Calculated properties

formula, theory, remark, n-type SBH [eV], p-type SBH [eV]
ZrSi on O-terminated diamond(001), r2SCAN with HSE06 band edges, this method failed its lab check, 3.52, 1.78